Calculated properties

Compound	Symmetry	Theory	Result
YScGe₂	Amm2, orthorhombic	r2SCAN meta-GGA	cell volume (Z = 2) 167.9 Å³
SbB₂N₃	P6₃/m, hexagonal	rVV10	cell volume 143.6 Å³; number of atoms in the cell 12
ZrS2Br2	C2/m	BEEF-vdW	unit cell volume (20 atoms) 578.6 Å³
In6P5As	Cm	DFT (PBE)	cell volume V 651.3 Å³; number of formula units Z 2; volume per atom 27.14 Å³
Ca₉Ge₃O₂	P3̄m1, trigonal	r2SCAN meta-GGA	volume of the unit cell (14 atoms) 322.3 Å³
SrTiNb₂N₅	Cmcm, orthorhombic	r2SCAN meta-GGA	unit cell volume 472.7 Å³; number of atoms in the cell 36
Ni₂PdCu₃P₆	R3̄, rhombohedral	DFT (PBEsol)	cell volume V (hexagonal axes, Z = 3) 489.9 Å³
MnRhPt₂	P4/mmm, tetragonal	r2SCAN meta-GGA	unit cell volume 58.16 Å³; number of formula units Z 1
GaVF₄	C2/c, monoclinic	r2SCAN+U	unit-cell volume 331.7 Å³; number of atoms in the cell 24; volume per atom 13.82 Å³
La3AlO6	Cmc21	r2SCAN+U	conventional cell volume (40 atoms) 622.0 Å³
CsBC	P6̄m2, hexagonal	DFT-LDA	cell volume 42.09 Å³; number of formula units Z 1; volume per atom 14.03 Å³
Ba₄HgPb₂	R3̄m, rhombohedral	DFT-LDA	conventional cell volume (hexagonal axes, Z = 3) 819.9 Å³; volume per atom 39.04 Å³
Bi8SeS5Te6	Pm	PET-OMat-S+D3(BJ) (machine-learned potential)	volume of the conventional unit cell 590.9 Å³; number of formula units Z 1
Nb₂MoWB₂	Pm, monoclinic	r2SCAN meta-GGA	conventional cell volume 77.42 Å³; number of formula units Z 1
TaNi₂Al₃	P4/mmm, tetragonal	r2SCAN meta-GGA	unit cell volume (Z = 1) 79.73 Å³
NbNi	P4/nmm	HISS	unit cell volume (Z = 2) 56.60 Å³
ZrNbBi	Fmmm, orthorhombic	r2SCAN+SOC	cell volume 538.7 Å³; number of formula units Z 8
pyrargyrite (Ag3SbS3)	R3c	r2SCAN meta-GGA	unit cell volume (hexagonal axes, 42 atoms) 958.4 Å³
LiBaNb₂O₆	P4/mmm, tetragonal	SevenNet-l3i5 (machine-learned potential)	unit-cell volume 135.5 Å³; number of atoms in the cell 10
CsRhTe₂	R3̄m, rhombohedral	DFT-LDA	cell volume (hexagonal axes, 12 atoms) 351.3 Å³
Na₂PtI₆	Fm3̄m, cubic	r2SCAN meta-GGA	volume of the unit cell (Z = 4) 1386 Å³; volume per atom 38.49 Å³
α-PbO2-type GeO₂	-	DFT (PBEsol)	cell volume V (12 atoms) 110.8 Å³
MoCrAl₂B₂	Amm2, orthorhombic	DFT (PBEsol)	unit-cell volume 129.8 Å³; number of atoms in the cell 12
Au3Cu	P63/mmc	EAM (force field)	cell volume V (8 atoms) 122.1 Å³; volume per atom 15.26 Å³